formula; space group; functional; remark; total moment μ_tot [μB per formula unit]
Sr2CaPd7Pt2; R-3m; r²SCAN; -; 0.90
BaLa(BO3)2; C2/c; r²SCAN; -; 1.0
Mn2CoGeN; P4/mmm; r²SCAN; the magnetic order is undecided; 1.51
Cs3VSe4; I-43m; r²SCAN; -; 0.00
Bi4Ge4O10(BO4)(AsO4); P-1; HSE; -; 0.00
RuSnSi2As5; Pbca; r2SCAN+rVV10; -; 0.00
LuAuS2; R-3m; r²SCAN; -; 0.00
La4Au; I4/m; r²SCAN; -; 0.00